First-principles data

FrRb2H3 (P-3m1, #164)
functional: r²SCAN+rVV10
Vzz(Fr): -15.9 ×10²¹ V/m²
francium electric field gradient (EFG) asymmetry parameter: 0.00
Vzz(Rb): 1.50 ×10²¹ V/m²
rubidium electric field gradient (EFG) asymmetry parameter: 0.00
modulus of the rubidium nuclear quadrupole coupling e²Qq/h: 4.84 MHz
highest zero-field quadrupole resonance frequency of the Rb nuclei: 2.42 MHz

Y6BiSb2Te3 (C2/m, #12)
functional: r²SCAN+rVV10
nearest-neighbour Y–Sb distance: 3.03 Å
nearest-neighbour Y–Bi distance: 3.09 Å
nearest-neighbour Y–Te distance: 3.10 Å

Ba3PdSn2O9 (P-3m1)
functional: DFT-r2SCAN
Vzz(Sn): 0.107 ×10²¹ V/m²
tin electric field gradient (EFG) asymmetry parameter: 0.00

ordered Hf2NiSb0.5As0.5 (Pm, #6)
functional: DFT-r2SCAN
average Bader volume of Hf: 15.1 Å3
average Bader volume of Ni: 18.3 Å3
average Bader volume of Sb: 26.0 Å3
average Bader volume of As: 22.1 Å3

Ca2ZnSbP (P21/m, #11)
functional: r²SCAN+rVV10
average volume per atom: 26.3 Å³/atom

amorphous Ga75Fe25
functional: DFT-r2SCAN
remark: a learned potential made the glass; this method failed its lab check
phononic thermal conductivity kph at 300 K: 0.55 W/(m K)

ordered FeSi4As1.5P2.5 (P1, #1), ordered, space group P1, 58% unlike pairs
functional: PET-OMat-S (machine-learned potential)
E_form: -0.21 eV/atom

CdI2-type CoO2, at T = 300 K
functional: r²SCAN+U+rVV10
ω at 50% κph accumulation (100 nm grains): 191 cm^-1
ω at 90% κph accumulation (100 nm grains): 390 cm^-1

Cu3Ag6In2 (C2/m, #12)
functional: DFT-HSE06
average volume per atom: 16.9 Å³/atom

HfTa2VC3 (R3m), +2% biaxial strain in the (0001) plane
functional: BEEF-vdW
density of states N(E) averaged over approximately EF ± 0.2 eV: 0.727 states/eV per atom
strain energy Es: 10.49 meV atom⁻¹
⟨σ∥⟩ (tension positive): 6.948 GPa

YMo16O44 (P1, #1)
functional: r²SCAN+U
Pugh's ratio B/G: 1.29
longitudinal sound velocity: 4.20 km/s
sound velocity vT (shear mode): 2.59 km/s
Debye sound velocity vD: 2.86 km/s
T_Debye: 340 K
glass limit of κ_lat: 0.83 W/(m K)

CsBiSiO4 (P21/m)
functional: DFT-r2SCAN
nearest-neighbour Si–O distance: 1.61 Å
nearest-neighbour Bi–O distance: 2.18 Å
nearest-neighbour Cs–O distance: 3.11 Å

Sr7Ir4O19 (P-1, #2)
functional: r²SCAN and HSE06
highest polar LO phonon frequency: 796 cm^-1

MgGeN2 (R3m), +0.5% uniaxial strain along [0001]
functional: TPSS
average volume per atom: 12.1 Å³/atom

PrRhIn4 (012) (Pmma, #51)
functional: r²SCAN+rVV10
electron work function: 4.12 eV

YPd2Ge (201) (Pnma, #62)
functional: DFT-r2SCAN
electron work function: 3.92 eV

LiNbSO6 (R3, #146)
functional: DFT-HSE06
calculated band-gap energy: 3.83 eV

FrBa2F5 (I4/mmm, #139)
functional: DFT-HSE06
min. optical phonon freq. at Γ (imag. as negative): -51.48 cm^-1

Ba2La3NpN6 (C2/m, #12), Np-237 Moessbauer spectrometry
functional: DFT-r2SCAN
isomer shift (IS) at the Np site relative to NpAl2: -40 mm/s

Bi4V2O11 (C2, #5)
functional: r²SCAN shifted to the HSE06 gap
calculated absorption threshold measured from the band-gap energy: 0.31 eV
photon energy hν at the 10 per micron onset of direct absorption: 3.73 eV
α at 589 nm (direct transitions only): 0.00 per μm
ideal solar cell efficiency η (thickness L = 0.5 μm, direct absorption): 4.9 %

K2CeAs2O6 (P-3m1, #164)
functional: DFT-r2SCAN
electron occupation of the 4s subshell per arsenic atom: 1.2
occupied As 4s band center relative to the valence band maximum: -6.79 eV
electron occupation of the 4p subshell per arsenic atom: 1.8
occupied As 4p band center relative to the valence band maximum: -3.31 eV
electron occupation of the 2p subshell per oxygen atom: 4.9
occupied O 2p band center relative to the valence band maximum: -2.31 eV

UNb2O6 (C2/m, #12)
functional: r²SCAN+U
hull distance: 43 meV atom⁻¹
ρ: 7.24 g/cm^3

La2Pd3AgGe4 (P-4m2, #115)
functional: DFT-r2SCAN
Vzz(La): 3.78 ×10²¹ V/m²
lanthanum electric field gradient (EFG) asymmetry parameter: 0.37
modulus of the lanthanum nuclear quadrupole coupling e²Qq/h: 18.8 MHz
highest zero-field quadrupole resonance frequency of the La nuclei: 3.98 MHz
Vzz(Ag): -0.71 ×10²¹ V/m²
silver electric field gradient (EFG) asymmetry parameter: 0.00

washing soda (Na2CO3·10H2O)
functional: r²SCAN + spin-orbit coupling
valence-band spin-splitting energy: 0.00 meV
spin splitting ΔCB: 0.00 meV